Computed values

compound & space group & theory & remark & energy relative to the composition-weighted average of SrCu3O4 and SrCu3S4 in their Cmmm forms [meV atom⁻¹] \\
\hline
SrCu3S2O2 & Amm2 & r2SCAN & doubtful: the cell and its end members may not have kept one structure & 155.6 \\